Task: estimate the r²SCAN result for LaN (space group Pmmn).
Answer: stiffness matrix element C$_{44}$ 65.1 GPa, stiffness matrix element C$_{55}$ 11.0 GPa and stiffness matrix element C$_{66}$ 75.2 GPa

Q: What does r²SCAN give for Y$_2$MgAg (space group P4/mmm)?
A: The stiffness matrix element C$_{11}$ is 99.0 GPa, the stiffness matrix element C$_{12}$ is 21.1 GPa, the stiffness matrix element C$_{13}$ is 44.5 GPa, the stiffness matrix element C$_{33}$ is 81.4 GPa, the stiffness matrix element C$_{44}$ is 43.8 GPa and the stiffness matrix element C$_{66}$ is 24.2 GPa.

Task: estimate the r²SCAN result for Ag$_2$Ga$_2$TeS$_3$ (space group C2).
Answer: stiffness matrix element C$_{46}$ -3.8 GPa

Task: estimate the r²SCAN+rVV10 result for Ag$_2$GaGeTe$_4$ (space group I-4).
Answer: stiffness matrix element C$_{11}$ 56.1 GPa, stiffness matrix element C$_{12}$ 42.7 GPa, stiffness matrix element C$_{13}$ 40.0 GPa, stiffness matrix element C$_{33}$ 52.2 GPa, stiffness matrix element C$_{44}$ 6.1 GPa and stiffness matrix element C$_{66}$ 11.8 GPa

Q: What does r²SCAN+U give for Ti$_2$SnTaO$_8$ (space group Cmmm)?
A: The stiffness matrix element C$_{11}$ is 495 GPa, the stiffness matrix element C$_{12}$ is 32.5 GPa, the stiffness matrix element C$_{13}$ is 156 GPa, the stiffness matrix element C$_{22}$ is 426 GPa, the stiffness matrix element C$_{23}$ is 170 GPa and the stiffness matrix element C$_{33}$ is 436 GPa.

Q: What does r²SCAN+rVV10 give for Ba2As2Se5 (space group P21)?
A: The stiffness matrix element C$_{46}$ is -0.4 GPa.

Task: estimate the r²SCAN+rVV10 result for C$_{25}$H$_{31}$O$_2$Rh (space group P1).
Answer: stiffness matrix element C$_{45}$ -0.8 GPa, stiffness matrix element C$_{46}$ 1.2 GPa and stiffness matrix element C$_{56}$ 0.8 GPa

Q: What does r²SCAN give for CoPTe (space group Pca21)?
A: The stiffness matrix element C$_{11}$ is 302 GPa, the stiffness matrix element C$_{12}$ is 41.2 GPa, the stiffness matrix element C$_{13}$ is 38.5 GPa, the stiffness matrix element C$_{22}$ is 269 GPa, the stiffness matrix element C$_{23}$ is 35.5 GPa and the stiffness matrix element C$_{33}$ is 308 GPa.

Task: estimate the r²SCAN result for TiNiRh$_4$Zn$_2$ (space group P4/mmm).
Answer: stiffness matrix element C$_{11}$ 350 GPa, stiffness matrix element C$_{12}$ 118 GPa, stiffness matrix element C$_{13}$ 169 GPa, stiffness matrix element C$_{33}$ 295 GPa, stiffness matrix element C$_{44}$ 115 GPa and stiffness matrix element C$_{66}$ 60.9 GPa

Q: What does r²SCAN give for Tm2Ni2Al (space group Immm)?
A: The stiffness matrix element C$_{44}$ is 25.0 GPa, the stiffness matrix element C$_{55}$ is 39.6 GPa and the stiffness matrix element C$_{66}$ is 63.3 GPa.

Task: estimate the r²SCAN result for Y$_6$GeS$_5$ (space group C2/m).
Answer: stiffness matrix element C$_{11}$ 163 GPa, stiffness matrix element C$_{12}$ 46.9 GPa, stiffness matrix element C$_{13}$ 64.8 GPa, stiffness matrix element C$_{22}$ 161 GPa, stiffness matrix element C$_{23}$ 65.3 GPa and stiffness matrix element C$_{33}$ 143 GPa

Q: What does r²SCAN+rVV10 give for C$_{18}$H$_{12}$AuS$_{12}$ (space group P-1)?
A: The stiffness matrix element C$_{44}$ is 9.5 GPa, the stiffness matrix element C$_{55}$ is 18.7 GPa, the stiffness matrix element C$_{66}$ is 5.3 GPa, the stiffness matrix element C$_{14}$ is 2.9 GPa, the stiffness matrix element C$_{15}$ is -6.9 GPa and the stiffness matrix element C$_{16}$ is -2.4 GPa.

Task: estimate the r²SCAN+rVV10 result for C5H9N2O8Tm (space group C2221).
Answer: stiffness matrix element C$_{44}$ 19.5 GPa, stiffness matrix element C$_{55}$ 20.3 GPa and stiffness matrix element C$_{66}$ 11.5 GPa

Task: estimate the r²SCAN result for Ho3TaO7 (space group C2221).
Answer: stiffness matrix element C$_{11}$ 196 GPa, stiffness matrix element C$_{12}$ 82.7 GPa, stiffness matrix element C$_{13}$ 114 GPa, stiffness matrix element C$_{22}$ 311 GPa, stiffness matrix element C$_{23}$ 117 GPa and stiffness matrix element C$_{33}$ 331 GPa

Q: What does r²SCAN give for CuZn$_3$Ga (space group Cmcm)?
A: The stiffness matrix element C$_{44}$ is 53.8 GPa, the stiffness matrix element C$_{55}$ is 41.2 GPa and the stiffness matrix element C$_{66}$ is 72.4 GPa.

Task: estimate the r²SCAN+U result for SmCoO$_3$ (space group Pnma).
Answer: stiffness matrix element C$_{11}$ 272 GPa, stiffness matrix element C$_{12}$ 115 GPa, stiffness matrix element C$_{13}$ 178 GPa, stiffness matrix element C$_{22}$ 404 GPa, stiffness matrix element C$_{23}$ 146 GPa and stiffness matrix element C$_{33}$ 341 GPa

Task: estimate the r²SCAN+rVV10 result for C$_4$H$_6$O$_7$Sr (space group P2$_1$).
Answer: stiffness matrix element C$_{44}$ 14.6 GPa, stiffness matrix element C$_{55}$ 24.6 GPa, stiffness matrix element C$_{66}$ 10.3 GPa, stiffness matrix element C$_{15}$ -1.6 GPa, stiffness matrix element C$_{25}$ 0.5 GPa and stiffness matrix element C$_{35}$ 7.5 GPa

Task: estimate the r²SCAN result for La$_6$UO$_{12}$ (space group R-3).
Answer: stiffness matrix element C$_{15}$ -2.2 GPa

Task: estimate the r²SCAN+rVV10 result for C$_{17}$H$_{17}$FO$_2$ (space group P-1).
Answer: stiffness matrix element C$_{24}$ -1.6 GPa, stiffness matrix element C$_{25}$ -0.7 GPa, stiffness matrix element C$_{26}$ 4.3 GPa, stiffness matrix element C$_{34}$ -0.3 GPa, stiffness matrix element C$_{35}$ 0.1 GPa and stiffness matrix element C$_{36}$ 0.0 GPa

Task: estimate the r²SCAN+rVV10 and r²SCAN result for K$_3$AsS$_3$ (space group P2$_1$3).
Answer: stiffness matrix element C$_{11}$ 33.6 GPa, stiffness matrix element C$_{12}$ 12.9 GPa and stiffness matrix element C$_{44}$ 10.1 GPa

Task: estimate the r²SCAN result for WMn$_2$B$_4$ (space group Immm).
Answer: stiffness matrix element C$_{44}$ 200 GPa, stiffness matrix element C$_{55}$ 214 GPa and stiffness matrix element C$_{66}$ 228 GPa

Task: estimate the r²SCAN+rVV10 result for Ba5AuP (space group P21/m).
Answer: stiffness matrix element C$_{44}$ 7.4 GPa, stiffness matrix element C$_{55}$ 7.0 GPa, stiffness matrix element C$_{66}$ 2.8 GPa, stiffness matrix element C$_{15}$ 1.3 GPa, stiffness matrix element C$_{25}$ 0.0 GPa and stiffness matrix element C$_{35}$ -3.4 GPa

Q: What does r²SCAN+rVV10 give for C$_{14}$H$_{22}$O$_8$P$_2$S$_2$ (space group P-1)?
A: The stiffness matrix element C$_{44}$ is 6.4 GPa, the stiffness matrix element C$_{55}$ is 6.7 GPa, the stiffness matrix element C$_{66}$ is 10.6 GPa, the stiffness matrix element C$_{14}$ is -0.5 GPa, the stiffness matrix element C$_{15}$ is -0.9 GPa and the stiffness matrix element C$_{16}$ is -1.7 GPa.

Q: What does r²SCAN give for Ho$_2$Co$_3$Si$_5$ (space group C2/c)?
A: The stiffness matrix element C$_{11}$ is 288 GPa, the stiffness matrix element C$_{12}$ is 115 GPa, the stiffness matrix element C$_{13}$ is 70.0 GPa, the stiffness matrix element C$_{22}$ is 261 GPa, the stiffness matrix element C$_{23}$ is 94.6 GPa and the stiffness matrix element C$_{33}$ is 259 GPa.